First-principles data

According to r²SCAN, BaCo2Al3 in Cmcm has a unit cell volume of 438.2 Å³ and a number of atoms in the cell of 24.

According to PET-OMat-S (machine-learned potential), SnGe2Si21 in Cm has a unit-cell volume (Z = 2) of 1017 Å³ and a volume per atom of 21.19 Å³.